{"formula": "K2LaPu3O12", "sg": "C2/m", "xc": "r²SCAN+U", "unit cell volume [Å³]": 600.1, "number of atoms in the cell": 36}
{"formula": "CdZnO2", "sg": "P4/mmm", "xc": "vdW-DF-C09", "unit cell volume [Å³]": 47.72, "number of atoms in the cell": 4, "volume per atom [Å³]": 11.93}
{"formula": "fcc Tc", "xc": "PET-OMAD-S (machine-learned potential)", "unit cell volume [Å³]": 56.32, "number of atoms in the cell": 4}
{"formula": "SrAg2Se2", "sg": "P-3m1", "xc": "vdW-DF2", "unit cell volume (Z = 1) [Å³]": 139.0}
{"formula": "Zr2PtGa", "sg": "P21/m", "xc": "r2SCAN", "unit cell volume (Z = 2) [Å³]": 154.9}
{"formula": "Cs2Pr2ThTe6", "sg": "C2/m", "xc": "r²SCAN+rVV10", "unit cell volume (Z = 2) [Å³]": 983.0}
{"formula": "CsBaBr3", "sg": "R-3c", "xc": "PET-OMAD-S (machine-learned potential)", "unit cell volume (hexagonal axes) [Å³]": 1339, "number of atoms in the cell": 30}
{"formula": "TaVS5", "sg": "I4mm", "xc": "PBEsol", "unit cell volume [Å³]": 432.8, "number of formula units Z": 2}
{"formula": "TlReBr6", "sg": "C2/c", "xc": "r²SCAN+rVV10", "unit cell volume [Å³]": 962.2, "number of atoms in the cell": 32, "volume per atom [Å³]": 30.07}
{"formula": "ZrSe3", "sg": "P21/m", "xc": "rev-vdW-DF2", "unit cell volume (Z = 2) [Å³]": 190.8}
{"formula": "SrCa3Te2S2", "sg": "Cmmm", "xc": "r²SCAN+D3(BJ)-ATM", "unit cell volume (16 atoms) [Å³]": 459.5}
{"formula": "Zn5S2SeTe2", "sg": "F222", "xc": "Stillinger-Weber (force field)", "unit cell volume [Å³]": 959.8, "number of atoms in the cell": 40}